| Crystal | Space group | Theory | α_R (VBM, HSE06) [eV Å] | Overall proportion of CBM spin polarization along one axis from HSE06 [%] | E_g^dir − E_g (HSE06+SOC) [eV] | Overall single-axis fraction of the VBM spin texture (HSE06) [%] | Valley splitting Δ_v of the valence band edge at the HSE06 level [meV] |
|---|---|---|---|---|---|---|---|
| Pb₅Sr₃TeBr₁₄ | Cm | HSE06 with spin-orbit coupling | 1.04 | 64 | 0.04 | 94 | 0.000 |
| Cs₃TlTe₂O₆ | Cm | HSE06 with spin-orbit coupling | 0.16 | 96 | 0.00 | 57 | 0.000 |